First-principles data

We ran r2SCAN+rVV10 on Cs2KInBr6 [P21/c] and found that its bulk over shear modulus is 3.59, its longitudinal sound speed is 2.49 km/s, its transverse sound speed is 1.12 km/s, its mean sound speed is 1.27 km/s, its Debye temperature is 113 K and its minimum lattice thermal conductivity is 0.24 W/(m K).
When La2Ag5Al5 [Pmmm] is calculated with r²SCAN (remark: metallic, and in good metals electrons carry most of the heat), the bulk over shear modulus is 1.78, the longitudinal sound speed is 4.93 km/s, the transverse sound speed is 2.79 km/s, the mean sound speed is 3.10 km/s, the Debye temperature is 340 K and the minimum lattice thermal conductivity is 0.79 W/(m K).